Calculated properties

## monoclinic La3Au7Ga4 in C2/m
r²SCAN results
energy above the convex hull: 51 meV/atom
cohesive energy per atom: 4.08 eV atom⁻¹
Fermi-level density of states: 0.55 per eV per atom
unenhanced Sommerfeld coefficient γ: 18.2 mJ/(mol K²)
theoretical density: 11.75 g cm⁻³
ΔH_f (incl. SOC): -0.733 eV atom⁻¹

## CoZnSb in Pnma
r²SCAN results
energy above the convex hull: 110 meV/atom
cohesive energy per atom: 2.91 eV atom⁻¹
Fermi-level density of states: 0.60 per eV per atom
unenhanced Sommerfeld coefficient γ: 4.26 mJ/(mol K²)
theoretical density: 8.21 g cm⁻³
ΔH_f (incl. SOC): 0.011 eV atom⁻¹

## monoclinic Ba6SrIr in C2/c
r²SCAN results
energy above the convex hull: 0.0 meV/atom
cohesive energy per atom: 2.81 eV atom⁻¹
Fermi-level density of states: 0.79 per eV per atom
unenhanced Sommerfeld coefficient γ: 14.88 mJ/(mol K²)
theoretical density: 3.96 g cm⁻³
ΔH_f (incl. SOC): -0.149 eV atom⁻¹

## amorphous 87.6SiO2-6.7B2O3-5.6Al2O3 (mol%)
r2SCAN+rVV10 results
remark: a learned potential made the glass; the cells have voids
vibrational entropy at 300 K: 1.70 k_B per atom
ZPE: 106 meV/atom

## TiTa2Si6 in C222
PBEsol+DMFT results
remark: doubtful: differences from other cells or methods may come from unequal k-meshes, smearings or other settings
electronic heat capacity coefficient: 4.959 mJ/(mol K²)

## Hf6FeSe2 in P-62m
r²SCAN results
energy above the convex hull: 96 meV/atom
cohesive energy per atom: 5.89 eV atom⁻¹
Fermi-level density of states: 0.47 per eV per atom
unenhanced Sommerfeld coefficient γ: 9.90 mJ/(mol K²)
theoretical density: 12.71 g cm⁻³
ΔH_f (incl. SOC): -0.569 eV atom⁻¹

## FeSn(BO3)2 in P-1
r2SCAN+U results
C_V at 50 K: 15 J/(mol K)
C_V at 100 K: 55 J/(mol K)
C_V at 200 K: 118 J/(mol K)
C_V at 298 K: 156 J/(mol K)
C_V at 600 K: 211 J/(mol K)
C_V at 1000 K: 233 J/(mol K)

## Y2Fe14B in P42/mnm
r²SCAN results
energy above the convex hull: 0.0 meV/atom
cohesive energy per atom: 4.78 eV atom⁻¹
Fermi-level density of states: 0.34 per eV per atom
unenhanced Sommerfeld coefficient γ: 13.6 mJ/(mol K²)
theoretical density: 7.06 g cm⁻³
observed: Sommerfeld coefficient = 86 mJ/(mol K²) (low-temperature specific heat), density = 6.98 g/cm³ (tetragonal)

## tetragonal ZnCr5S8 in I-4m2
r²SCAN results
phonon contribution to the entropy (T = 50 K): 18 J/(mol K)
phonon contribution to the entropy (T = 100 K): 81 J/(mol K)
phonon contribution to the entropy (T = 200 K): 227 J/(mol K)
phonon contribution to the entropy (T = 298 K): 342 J/(mol K)
phonon contribution to the entropy (T = 600 K): 570 J/(mol K)
phonon contribution to the entropy (T = 1000 K): 745 J/(mol K)

## rhombohedral Ca3Ag8Al in R3m
r²SCAN results
energy above the convex hull: 77 meV/atom
cohesive energy per atom: 2.91 eV atom⁻¹
Fermi-level density of states: 0.40 per eV per atom
unenhanced Sommerfeld coefficient γ: 11.3 mJ/(mol K²)
theoretical density: 6.68 g cm⁻³

## Ce2Pt4BeSi3 in P-4m2
r²SCAN results
energy above the convex hull: 4 meV/atom
cohesive energy per atom: 5.96 eV atom⁻¹
Fermi-level density of states: 0.73 per eV per atom
unenhanced Sommerfeld coefficient γ: 17.1 mJ/(mol K²)
theoretical density: 11 g cm⁻³
ΔH_f (incl. SOC): -1.103 eV atom⁻¹

## tetragonal SrLaAlO4 in I4mm
r²SCAN results
phonon contribution to the entropy (T = 50 K): 7.0 J/(mol K)
phonon contribution to the entropy (T = 100 K): 32.2 J/(mol K)
phonon contribution to the entropy (T = 200 K): 90.3 J/(mol K)
phonon contribution to the entropy (T = 298 K): 140.7 J/(mol K)
phonon contribution to the entropy (T = 600 K): 247.8 J/(mol K)
phonon contribution to the entropy (T = 1000 K): 333.2 J/(mol K)

## triclinic Na2HfSi2O7 in P-1
r²SCAN results
phonon contribution to the entropy (T = 50 K): 14 J/(mol K)
phonon contribution to the entropy (T = 100 K): 58 J/(mol K)
phonon contribution to the entropy (T = 200 K): 149 J/(mol K)
phonon contribution to the entropy (T = 298 K): 224 J/(mol K)
phonon contribution to the entropy (T = 600 K): 394 J/(mol K)
phonon contribution to the entropy (T = 1000 K): 535 J/(mol K)

## hexagonal FeB2 in P6/mmm, lattice parameters set to MoB2 values
PBEsol+DMFT results
electronic heat capacity coefficient: 28.368 mJ/(mol K²)

## cubic Y5AgSe8 in F-43m
r2SCAN+rVV10 results
C_V at 50 K: 137 J/(mol K)
C_V at 100 K: 253 J/(mol K)
C_V at 200 K: 319 J/(mol K)
C_V at 298 K: 335 J/(mol K)
C_V at 600 K: 346 J/(mol K)
C_V at 1000 K: 349 J/(mol K)

## orthorhombic RbVO3 in Pbcm
r²SCAN results
C_V at 50 K: 33.0 J/(mol K)
C_V at 100 K: 57.5 J/(mol K)
C_V at 200 K: 82.5 J/(mol K)
C_V at 298 K: 96.0 J/(mol K)
C_V at 600 K: 114.0 J/(mol K)
C_V at 1000 K: 120.5 J/(mol K)